tantalum lead sulfide TaPb7S2 (P-6m2) by r²SCAN+rVV10 -> D_calc 10.52 g/cc, energy relative to competing phases 25 meV per atom, E_coh per atom 4.01 eV/atom, density of states at the Fermi level 0.40 per eV per atom
potassium nickel fluoride K3Ni4F12 (Im-3m) by r²SCAN -> compression modulus 98 GPa
PtAu3Al8 intermetallic (Pm-3m) by r²SCAN -> optical transmission window width above the lowest-energy plasmon 0.00 eV, hyperbolic window width ΔE 0.00 eV, chroma √(a*² + b*²) 62, L* 86, color coordinate a* 2, b* value 62
TiBH (R-3m) by PBEsol -> average volume per atom 7.7 A^3/atom
Ti3AlC (Pm-3m) by PBE -> formation enthalpy -0.63 eV/atom
cadmium lead sulfide CdPbS2 (P-4m2) by MS2 -> average volume per atom 30.0 A^3/atom
yttrium scandium nitride Y2Sc3N5 (C2/m), +1.5% uniaxial strain along [100] by PET-OMAD-S (machine-learned potential) -> elastic strain energy 2.789 meV per atom, longitudinal stress in uniaxial tension (+) or compression (−) 4.816 GPa
hcp Mg (P63/mmc) by r²SCAN -> basal-plane resistivity due to electron-phonon scattering at 300 K 4.403 μΩ·cm, phonon-induced electrical resistivity in the c direction at 300 K 3.714 μΩ·cm, e-ph coupling constant 0.230, electron mean free path at 300 K 26.90 nm; vs measured: resistivity = 4.5 μΩ cm (hcp, in the basal plane, 293 K), resistivity = 3.94 μΩ cm (single crystal, along c, 300 K), electron–phonon coupling constant = 0.29 (hcp, tunnelling, proximity tunnel effect)
Ca4ZrPt2Ag2 intermetallic (I4/mmm) by PBEsol -> formation enthalpy -0.54 eV/atom
rubidium ruthenium oxide RbRu2O6 (Fd-3m) by r²SCAN -> calculated band gap Eg 0.00 eV
rubidium lead bromide RbPb2Br5 (I4/mcm) by r²SCAN, of the electrons alone, at long wavelengths -> refractive index anisotropy (Δn) 0.260, refractive index (RI) 2.132
rhombohedral N3Na, at 6 GPa by PBEsol -> a-axis lattice constant 3.341 Å, unit-cell edge length c 15.24 Å, D_calc 2.199 g/cc, average distance from each atom to its closest neighbor 1.473 Å, shortest bond length from N to its first coordination sphere 1.177 Å, longest N–neighbour distance in the first coordination sphere 1.177 Å; vs measured: N3Na (CsCl2I type, R-3m) at ambient pressure: a = 3.637, c = 15.209 Å; N3Na (hexagonal, R-3m) at ambient pressure: density = 1.846 g/cm³ (293 K)
Na3NbO4 (P-43m) by HSE06 -> calculated smallest direct gap 5.69 eV
lanthanum selenide La2Se3 (P-3m1), gap: HSE06, wavelength: 589, thickness: 500 by r²SCAN with independent particles and HSE06's gap, where absorption reaches 1 per μm (remark: by direct transitions alone, 0.15 eV above the indirect gap) -> photon energy at α = 1 × 10⁴ cm⁻¹ 2.68 eV
beta-BiKP2Se6 by PBE -> total magnetic moment per atom 0.00 μB per atom
lead hafnium tin oxide Pb3HfSn2O9 (Cmmm), at 6 GPa by PBEsol (remark: doubtful) -> me* 0.29 m_0
F4IKO (P1) by r²SCAN -> D_calc 3.20 g/cc, energy relative to competing phases -37 meV per atom, E_coh per atom 3.08 eV/atom
neodymium iridium antimonide NdIrSb (P63mc) by r²SCAN -> formation enthalpy -0.94 eV/atom
lithium bismuth oxide LiBiO2 (P4mm) by optB86b-vdW -> formation enthalpy -1.53 eV/atom
magnesium zinc oxide MgZn2O3 (I4/mmm), -2.25% uniaxial strain along [001] by PBEsol -> hole eff. mass (directional harmonic avg.) 1.094 m_0, elastic strain energy 3.224 meV per atom
Rb2Pt (Fm-3m) by r²SCAN+rVV10 -> D_calc 5.19 g/cc, E_coh per atom 2.55 eV/atom
Zn5Se4Te (I-4m2) by r²SCAN -> calculated band gap Eg 1.58 eV
magnesium zinc tantalum oxide Mg2Zn2Ta2O9 (P-3c1) by r²SCAN+rVV10 -> calculated band gap Eg 3.71 eV
L12 Ni3Si by PBE -> mean magnitude of the group velocity on the Fermi surface 1.633 10⁵ m/s
ruthenium osmium vanadium oxide RuOsVO6 (P42nm) by r²SCAN -> elastic shear modulus 108 GPa, tensile modulus 286 GPa
LiNO3 (R-3c) by r²SCAN -> D_calc 2.42 g/cc, energy relative to competing phases -268 meV per atom, E_coh per atom 4.01 eV/atom; vs measured: density = 2.38 g/cm³ (298 K)
B2CrO6Y (R-3), double counting: following, kelvin: 600 by PBEsol+DMFT at 600 K -> magnetic-ion character at the poorer band edge in DMFT, set to 0 if gapless or if a wide band determines the gap 73 %, mean long-time local moment on chromium in dynamical mean-field theory 3.0 μ_B
Al2As2InN (I-4m2), +2% biaxial strain in the (001) plane by r²SCAN -> elastic strain energy 6.521 meV per atom, average in-plane normal stress (+ tensile, − compressive) 2.768 GPa
strontium samarium cobalt oxide SrSmCoO4 (I4mm) by r²SCAN -> D_calc 7.05 g/cc, energy relative to competing phases -18 meV per atom
ordered Na1.25Li0.75O (P-42m) by vdW-DF3-opt2 -> total magnetic moment per atom 0.00 μB per atom
K3CoF6 (P21/c), no spin by r²SCAN+U -> D_calc 3.10 g/cc; vs measured: K3CoF6 (phase not stated): density = 3.11 g/cm³
cesium rubidium bismuth fluoride Cs2RbBiF6 (R3) by PBEsol -> D_calc 4.61 g/cc